GGA-PBE gives CrFeB (chromium iron boride) (space group Ima2) a unit cell volume (Z = 4) of 106.8 Å³ and a volume per atom of 8.900 Å³.
r²SCAN gives LaInF6 (lanthanum indium fluoride) (space group R-3) a volume of the conventional unit cell (hexagonal axes, Z = 3) of 513.1 Å³ and a volume per atom of 21.38 Å³.
CHGNet 0.3.0 (machine-learned potential) gives rutile MoO2 (space group P42/mnm) a volume of the unit cell of 73.21 Å³ and a number of formula units Z of 2.
r2SCAN+rVV10 predicts that TlAtBr4 (space group C2/c) has a unit cell volume (24 atoms) of 983.5 Å³.
GGA-PBEsol gives Ge4SPoTe2 (space group Fmm2) a volume of the unit cell of 818.6 Å³ and a number of formula units Z of 4.
HSE predicts that Ca2NiN2 (calcium nickel nitride) (space group I4/mmm) has a volume of the unit cell of 155.0 Å³ and a number of atoms in the cell of 10.
HSE gives BaScAuSe3 (barium scandium gold selenide) (space group P21/m) a unit-cell volume (Z = 2) of 309.5 Å³.
r²SCAN predicts that antiperovskite Sr3SbN has a unit cell volume (Z = 1) of 139.4 Å³.
SevenNet-0 (machine-learned potential) predicts that KInSe2 (potassium indium selenide) (space group I-42d) has a conventional cell volume of 541.5 Å³, a number of formula units Z of 4 and a volume per atom of 33.85 Å³.
PET-OMat-S (machine-learned potential) predicts that Zn3HgSTe3 (space group P3m1) has a conventional cell volume of 231.0 Å³ and a number of formula units Z of 1.
r²SCAN predicts that CsYMgTe3 (space group Cmcm) has a unit cell volume of 921.8 Å³ and a number of formula units Z of 4.
PET-MAD-S 1.6 (machine-learned potential) predicts that CuAl2NSe2 (space group I-4m2) has a conventional cell volume (Z = 2) of 203.7 Å³.
DFT-LDA gives Si3H (space group P-3m1) a volume of the unit cell of 137.8 Å³ and a number of atoms in the cell of 8.
r²SCAN gives RbCa2Ta3O10 (rubidium calcium tantalum oxide) (space group P4/mmm) a volume of the conventional unit cell (Z = 1) of 230.1 Å³.
r²SCAN gives the Mg-Rh-Cu compound Mg3Rh2Cu (space group P4/mmm) a unit cell volume (Z = 1) of 89.16 Å³.
PET-OMat-S (machine-learned potential) predicts that TaTi3P4 (tantalum titanium phosphide) (space group C2) has a cell volume V (Z = 2) of 249.9 Å³ and a volume per atom of 15.62 Å³.